## lanthanum palladium tin germanide La2Pd3SnGe4 (#115)
DFT (r2SCAN) results
CIE L*: 78
a* (CIELAB colour): 2
colour coordinate b*: 3
C*ab: 3

## intermetallic CaPd2In2 (#11)
DFT (r2SCAN) results
CIE L*: 79
a* (CIELAB colour): 4
colour coordinate b*: 8
C*ab: 9

## intermetallic CaPdIn6 (#123)
DFT (r2SCAN) results
CIE L*: 86
a* (CIELAB colour): 0.00
colour coordinate b*: -2
C*ab: 2

## BaLaMn2O6 (P4/mmm)
r²SCAN+U results
CIE L*: 45
a* (CIELAB colour): 15
colour coordinate b*: 18
C*ab: 23

## intermetallic La6Ag5In (#65)
DFT (r2SCAN) results
CIE L*: 78
a* (CIELAB colour): -1
colour coordinate b*: 4
C*ab: 4

## barium platinum arsenide Ba2PtAs2 (#12)
r²SCAN+rVV10 results
CIE L*: 67
a* (CIELAB colour): 0.00
colour coordinate b*: 0.00
C*ab: 0.00

## L12 Al3Li
DFT (r2SCAN) results
CIE L*: 90
a* (CIELAB colour): 0.00
colour coordinate b*: -4
C*ab: 4

## calcium nickel germanide Ca2Ni4Ge3 (#64)
DFT (r2SCAN) results
CIE L*: 78
a* (CIELAB colour): 2
colour coordinate b*: 10
C*ab: 10

## intermetallic Nb2Co2Pt (#127)
DFT (r2SCAN) results
CIE L*: 79
a* (CIELAB colour): 2
colour coordinate b*: -2
C*ab: 3

## intermetallic PdHg4 (#229)
DFT (r2SCAN) results
CIE L*: 83
a* (CIELAB colour): 3
colour coordinate b*: 12
C*ab: 12

## intermetallic PdPtIn (#12)
DFT (r2SCAN) results
CIE L*: 80
a* (CIELAB colour): 0.00
colour coordinate b*: 4
C*ab: 4

## strontium bismuth oxide Sr6Bi3O2 (#139)
r²SCAN+rVV10 results
CIE L*: 54
a* (CIELAB colour): -4
colour coordinate b*: -5
C*ab: 6

## neodymium aluminum germanide Nd2Al3Ge4 (#64)
DFT (r2SCAN) results
CIE L*: 83
a* (CIELAB colour): 0.00
colour coordinate b*: 1
C*ab: 1

## Co2MnGe (Fm-3m)
DFT (r2SCAN) results
CIE L*: 72
colour coordinate b*: -9
C*ab: 9

## zirconium gallium germanide Zr4GaGe (#97)
DFT (r2SCAN) results
CIE L*: 75
a* (CIELAB colour): 2
colour coordinate b*: -1
C*ab: 2

## Al3Au2IrZrHf2 (#38)
DFT (r2SCAN) results
CIE L*: 75
a* (CIELAB colour): 0.00
colour coordinate b*: 3
C*ab: 3

## Nb2VB4 (Immm)
DFT (r2SCAN) results
CIE L*: 77
a* (CIELAB colour): -2
colour coordinate b*: 1
C*ab: 3

## intermetallic ScTaFe2 (#225)
DFT (r2SCAN) results
CIE L*: 77
a* (CIELAB colour): 1
colour coordinate b*: -1
C*ab: 1

## intermetallic Mg2Ag3Zn3 (#47)
DFT (r2SCAN) results
CIE L*: 91
a* (CIELAB colour): -1
colour coordinate b*: 4
C*ab: 4

## lanthanum scandium hafnium phosphide La2ScHfP4 (#10)
DFT (r2SCAN) results
CIE L*: 68
a* (CIELAB colour): -1
colour coordinate b*: -1
C*ab: 2

## ScZr3Ru4 (Pmmm)
DFT (r2SCAN) results
CIE L*: 76
a* (CIELAB colour): 3
colour coordinate b*: 3
C*ab: 4

## intermetallic MgCu3Zn9 (#12)
DFT (r2SCAN) results
CIE L*: 90
a* (CIELAB colour): 1
colour coordinate b*: 3
C*ab: 3

## Ag2Zn3Al2 (C2/m)
DFT (r2SCAN) results
CIE L*: 92
a* (CIELAB colour): -1
colour coordinate b*: 4
C*ab: 4

## La2Pt6AlSi (Pmmn)
DFT (r2SCAN) results
CIE L*: 77
a* (CIELAB colour): 1
colour coordinate b*: 4
C*ab: 4